First-principles data

Calculations on La5RuAg2 [#55] with r²SCAN yield a density of states at the Fermi level of 0.92 per eV per atom. Calculations on Tb12Os5C15 [#189] with r²SCAN yield a density of states at the Fermi level of 0.52 per eV per atom. Calculations on Mg2ZrIn4 [I4/mmm] with r²SCAN yield a density of states at the Fermi level of 0.26 per eV per atom. Calculations on SrNiRhAs2 [P4/nmm] with r²SCAN yield a density of states at the Fermi level of 0.68 per eV per atom. Calculations on YMnSi2 [#62] with r²SCAN yield a density of states at the Fermi level of 0.55 per eV per atom. With r2SCAN+rVV10, we obtain for Nb2CTeSe [#156] a density of states at the Fermi level of 0.19 per eV per atom. With r2SCAN+rVV10, we obtain for Pu3Br7F [#8] a density of states at the Fermi level of 0.72 per eV per atom.